DFT (PBEsol) gives Cs3SbSe3 (P213) a position of the strongest Raman peak above 50 cm⁻¹ of 213 cm^-1, a dS/dΩ of the strongest Raman line with ω > 50 cm⁻¹ of 641.8 10⁻⁹ per cm and steradian, a total Raman scattering efficiency above 50 cm⁻¹ (excluding LO modes) of 2055.5 10⁻⁹ per cm and steradian, an area of the most intense Raman band as a percentage of the total spectral area of 31 % and a highest Γ-point phonon frequency without LO–TO splitting of 217 cm^-1.